Calculated properties

| crystal | symmetry | functional | unit cell volume (12 atoms) [Å³] |
|---|---|---|---|
| orthorhombic PbMg₂Se₂Te | Immm | DFT-PBEsol | 302.4 |